1. OsSiS (space group P21/c): r2SCAN+rVV10 total magnetic moment per formula unit 0.00 μB